Calculated properties

Calculations on melt-quenched amorphous silicon boron oxide (B/(Si+B) = 0.05) with r²SCAN+rVV10 (remark: a learned potential made the glass; this method failed its lab check; its conductivities tend to be low) yield a Allen-Feldman thermal conductivity at 300 K of 0.954 W/(m K) and a thermal diffusivity at 300 K of 0.578 mm²/s.
Calculations on amorphous C60H40 at 1.737 g/cm³ with r²SCAN+rVV10 (remark: a learned potential made the glass; this method failed its lab check; its conductivities tend to be low) yield a Allen-Feldman thermal conductivity at 300 K of 0.954 W/(m K) and a thermal diffusivity at 300 K of 0.540 mm²/s.
Calculations on melt-quenched amorphous SiN (atomic ratio Si:N = 88:12, density 2.424 g/cm³) with r²SCAN+rVV10 (remark: a learned potential made the glass; this method failed its lab check; its conductivities tend to be low) yield a Allen-Feldman thermal conductivity at 300 K of 0.796 W/(m K) and a thermal diffusivity at 300 K of 0.454 mm²/s.
Calculations on amorphous Ga30Si11Te59 with r²SCAN+rVV10 (remark: a learned potential made the glass; this method failed its lab check; its conductivities tend to be low) yield a Allen-Feldman thermal conductivity at 300 K of 0.142 W/(m K) and a thermal diffusivity at 300 K of 0.119 mm²/s.
With r²SCAN+rVV10, we obtain for melt-quenched amorphous Hf-Y-O-N (cation ratio Hf:Y = 53:47, N/(N+O) = 0.22) (remark: a learned potential made the glass; this method failed its lab check; its conductivities tend to be low) a Allen-Feldman thermal conductivity at 300 K of 0.817 W/(m K) and a thermal diffusivity at 300 K of 0.345 mm²/s.
Calculations on melt-quenched amorphous AlNbHfOx (Al:Nb:Hf = 66:27:7) with r²SCAN+rVV10 (remark: a learned potential made the glass; this method failed its lab check; its conductivities tend to be low) yield a Allen-Feldman thermal conductivity at 300 K of 1.13 W/(m K) and a thermal diffusivity at 300 K of 0.457 mm²/s.
Calculations on melt-quenched amorphous PbO-Bi2O3-SiO2 (22.9 mol% SiO2 and 19.4 mol% Bi2O3, balance PbO) with r²SCAN+rVV10 (remark: a learned potential made the glass; the cells have voids; this method failed its lab check; its conductivities tend to be low) yield a Allen-Feldman thermal conductivity at 300 K of 0.332 W/(m K) and a thermal diffusivity at 300 K of 0.190 mm²/s.
Calculations on melt-quenched amorphous Si0.674N0.326:H (5 at.% H, density 2.608 g/cm³) with r²SCAN+rVV10 (remark: a learned potential made the glass; this method failed its lab check; its conductivities tend to be low) yield a Allen-Feldman thermal conductivity at 300 K of 0.861 W/(m K) and a thermal diffusivity at 300 K of 0.455 mm²/s.
Calculations on melt-quenched amorphous SiN (atomic ratio Si:N = 92:8, density 2.439 g/cm³) with r²SCAN+rVV10 (remark: a learned potential made the glass; this method failed its lab check; its conductivities tend to be low) yield a Allen-Feldman thermal conductivity at 300 K of 0.797 W/(m K) and a thermal diffusivity at 300 K of 0.454 mm²/s.
Calculations on amorphous Al95Sr5 oxide with r²SCAN+rVV10 (remark: a learned potential made the glass; this method failed its lab check; its conductivities tend to be low) yield a Allen-Feldman thermal conductivity at 300 K of 1.48 W/(m K) and a thermal diffusivity at 300 K of 0.596 mm²/s.
With r²SCAN+rVV10, we obtain for melt-quenched amorphous Ge–Te–Se (36 at.% Ge, 28 at.% Te and 36 at.% Se) (remark: a learned potential made the glass; this method failed its lab check; its conductivities tend to be low) a Allen-Feldman thermal conductivity at 300 K of 0.142 W/(m K) and a thermal diffusivity at 300 K of 0.111 mm²/s.
With r²SCAN+rVV10, we obtain for melt-quenched amorphous Si0.798N0.202:H (16 at.% H, density 2.361 g/cm³) (remark: a learned potential made the glass; this method failed its lab check; its conductivities tend to be low) a Allen-Feldman thermal conductivity at 300 K of 0.698 W/(m K) and a thermal diffusivity at 300 K of 0.386 mm²/s.
With r²SCAN+rVV10, we obtain for melt-quenched amorphous Ge–Si–As–Se (11 at.% Ge, 10 at.% Si, 17 at.% As and 62 at.% Se) (remark: a learned potential made the glass; this method failed its lab check; its conductivities tend to be low) a Allen-Feldman thermal conductivity at 300 K of 0.139 W/(m K) and a thermal diffusivity at 300 K of 0.111 mm²/s.
With r²SCAN+rVV10, we obtain for melt-quenched amorphous SiLaTiBOx (Si:La:Ti:B = 55:30:10:5) (remark: a learned potential made the glass; this method failed its lab check; its conductivities tend to be low) a Allen-Feldman thermal conductivity at 300 K of 0.653 W/(m K) and a thermal diffusivity at 300 K of 0.333 mm²/s.
With r²SCAN+rVV10, we obtain for melt-quenched amorphous Si0.837C0.163:H (8 at.% H, density 2.190 g/cm³) (remark: a learned potential made the glass; this method failed its lab check; its conductivities tend to be low) a Allen-Feldman thermal conductivity at 300 K of 0.657 W/(m K) and a thermal diffusivity at 300 K of 0.390 mm²/s.
Calculations on melt-quenched amorphous TaBiTiOx (Ta:Bi:Ti = 50:34:16) with r²SCAN+rVV10 (remark: a learned potential made the glass; this method failed its lab check; its conductivities tend to be low) yield a Allen-Feldman thermal conductivity at 300 K of 0.657 W/(m K) and a thermal diffusivity at 300 K of 0.292 mm²/s.